Simulation summary

Pt8Ni2ZnHg [No. 139] by DFT (r2SCAN) -> cell volume V 354.1 Å³, number of formula units Z 2
Lu4O [No. 221] by DFT (LDA) -> cell volume V (5 atoms) 100.6 Å³